Computed values

Nb4CuSi (space group P4/mcc) was studied in anisotropic Eliashberg theory in r²SCAN, where its r2SCAN superconducting critical temperature from the anisotropic Eliashberg equations equals 4.2 K.
Within anisotropic Eliashberg theory in r²SCAN, YSnP2 (space group R-3m) is found to have a r2SCAN superconducting critical temperature from the anisotropic Eliashberg equations of 2.7 K.
ThPtSi3 (space group I4mm) was studied in anisotropic Eliashberg theory in r²SCAN, where its r2SCAN superconducting critical temperature from the anisotropic Eliashberg equations equals 2.0 K.
IrAs2 (space group Pa-3) was studied in anisotropic Eliashberg theory in r²SCAN, where its r2SCAN superconducting critical temperature from the anisotropic Eliashberg equations equals 20.1 K.
NaThRuH6 (space group F-43m) was studied in anisotropic Eliashberg theory in r²SCAN, where its r2SCAN superconducting critical temperature from the anisotropic Eliashberg equations equals 0.5 K.